Calculated properties

Calculations on a Sc-on-Hf substitution in baddeleyite-type hafnium(IV) oxide with HSE06 hybrid DFT yield a net spin moment (charge 0) of 1 μB and a net spin moment (charge -1) of 0 μB.

Calculations on a complex of a vacancy on the O sublattice and an In-on-Zn substitution in wurtzite zinc monoxide with HSE06 hybrid DFT yield a net spin moment (charge +3) of 0 μB and a net spin moment (charge +1) of 0 μB.

Calculations on a complex of a P-on-C substitution and a P-on-C substitution in 4H-carborundum (P63mc) with HSE06 hybrid DFT yield a net spin moment (charge +2) of 0 μB.

With HSE06 hybrid DFT, we obtain for a complex of a Sn-on-In substitution and a Mo-on-In substitution in c-diindium trioxide a net spin moment (charge +4) of 0 μB, a net spin moment (charge +3) of 1 μB and a net spin moment (charge +2) of 2 μB.

Calculations on a S-on-O substitution in monoclinic gallium sesquioxide with HSE06 hybrid DFT yield a net spin moment (charge +2) of 0 μB and a net spin moment (charge 0) of 0 μB.

Calculations on a complex of a Ge-on-Al substitution and a F-on-O substitution in alpha-aluminum(III) oxide (R-3c) with HSE06 hybrid DFT yield a net spin moment (charge +2) of 0 μB and a net spin moment (charge 0) of 0 μB.

With HSE06 hybrid DFT, we obtain for a complex of a Si-on-Zr substitution and a Cl-on-O substitution in monoclinic zirconium(IV) oxide (P21/c) a net spin moment (charge +1) of 0 μB and a net spin moment (charge -1) of 0 μB.

With HSE06 hybrid DFT, we obtain for a complex of a Ta-on-Hf substitution and a La-on-Zr substitution in hafnium zirconate (Pc) (ordered mixed crystal) (remark: the host may rearrange around La_Zr–Ta_Hf(+2)) a net spin moment (charge +2) of 2 μB.

With HSE06 hybrid DFT, we obtain for Ge on Al's site next to Zr on Al's site in wurtzite AlN (P63mc) (remark: the host may rearrange around Ge_Al–Zr_Al(-2)) a net spin moment (charge -2) of 0 μB.

With HSE06 hybrid DFT, we obtain for a complex of Fe at an interstitial site and a substitutional In atom in diamond cubic elemental silicon a net spin moment (charge +1) of 4 μB and a net spin moment (charge 0) of 3 μB.

With HSE06 hybrid DFT, we obtain for a vacancy on the Te sublattice in cubic zinc telluride (remark: v_Te can rearrange into a lower defect) a net spin moment (charge +2) of 0 μB and a net spin moment (charge 0) of 0 μB.